{"compound": "ScVH4", "space_group": "P4/mmm, No. 123", "method": "r2SCAN", "unit cell volume [Å³]": 45.72, "number of atoms in the cell": 6}
{"compound": "Sc2CO", "space_group": "I4_1/amd, No. 141", "method": "r2SCAN", "unit cell volume [Å³]": 190.2, "number of atoms in the cell": 16, "volume per atom [Å³]": 11.89}
{"compound": "half-Heusler yttrium palladium bismuthide", "method": "r2SCAN", "unit cell volume (Z = 4) [Å³]": 299.6, "volume per atom [Å³]": 24.96}
{"compound": "A-type gadolinium oxide", "method": "PBEsol", "unit cell volume [Å³]": 69.39, "number of atoms in the cell": 5, "volume per atom [Å³]": 13.88}
{"compound": "LiInGa", "space_group": "Cmcm", "method": "r2SCAN", "unit cell volume [Å³]": 230.8, "number of formula units Z": 4, "volume per atom [Å³]": 19.23}
{"compound": "CsY(SeO3)2", "space_group": "Pa-3", "method": "r2SCAN", "unit cell volume (Z = 4) [Å³]": 694.8, "volume per atom [Å³]": 17.37}
{"compound": "SnSiO4", "space_group": "P2_1, No. 4", "method": "rigid-ion Morse (force field)", "remark": "doubtful: it relaxed to a cell whose proportions differ from the given one's by over 8%", "unit cell volume (12 atoms) [Å³]": 174.1}
{"compound": "HfZrPd2Al2", "space_group": "P-62m, No. 189", "method": "PET-OMat-S (machine-learned potential)", "unit cell volume (18 atoms) [Å³]": 319.5}
{"compound": "V3AgCu", "space_group": "I4mm, No. 107", "method": "r2SCAN", "unit cell volume [Å³]": 136.5, "number of atoms in the cell": 10}
{"compound": "Ti5Ta", "space_group": "P-62m, No. 189", "method": "EAM (force field)", "unit cell volume (6 atoms) [Å³]": 106.6}
{"compound": "ZnSnO2", "space_group": "P4mm, No. 99", "method": "LDA", "unit cell volume (Z = 1) [Å³]": 64.22}
{"compound": "CaNiSiGe2", "space_group": "I4mm", "method": "MACE-MPA-0 (machine-learned potential)", "unit cell volume (10 atoms) [Å³]": 179.7, "volume per atom [Å³]": 17.97}
{"compound": "Pt2IrAg", "space_group": "Pmmm, No. 47", "method": "rev-vdW-DF2", "unit cell volume (Z = 1) [Å³]": 61.86}
{"compound": "La2CoIr3P4", "space_group": "P-4m2", "method": "r2SCAN", "unit cell volume [Å³]": 168.3, "number of atoms in the cell": 10}
{"compound": "Li2H2SbCl", "space_group": "Pm, No. 6", "method": "PBE", "unit cell volume (6 atoms) [Å³]": 114.3}
{"compound": "CSi9", "space_group": "R3m", "method": "MACE-MPA-0 (machine-learned potential)", "unit cell volume (hexagonal axes, Z = 3) [Å³]": 556.0}
{"compound": "BaAu2SnGe", "space_group": "P4/nmm, No. 129", "method": "r2SCAN", "unit cell volume (10 atoms) [Å³]": 244.1}
{"compound": "Sr2Zn2As3", "space_group": "C2/m", "method": "PET-OMAD-S (machine-learned potential)", "unit cell volume [Å³]": 651.8, "number of atoms in the cell": 28}
{"compound": "Mn2Te3", "space_group": "R-3c", "method": "PBEsol", "unit cell volume (hexagonal axes, Z = 6) [Å³]": 660.4}
{"compound": "dolomite CaMgC2O6", "space_group": "R-3", "method": "r2SCAN", "unit cell volume (hexagonal axes, 30 atoms) [Å³]": 319.5}
{"compound": "PtCoSi2", "space_group": "P2_1, No. 4", "method": "r2SCAN", "unit cell volume [Å³]": 100.2, "number of formula units Z": 2}
{"compound": "Sc10Ag8SnSi", "space_group": "I4/mmm, No. 139", "method": "PBEsol", "unit cell volume (40 atoms) [Å³]": 776.6}
{"compound": "SiGe", "space_group": "P3m1", "method": "SCAN", "unit cell volume [Å³]": 170.5, "number of formula units Z": 4}
{"compound": "Ag2AlGaAs2I2", "space_group": "C2", "method": "PBEsol", "unit cell volume [Å³]": 450.3, "number of formula units Z": 2}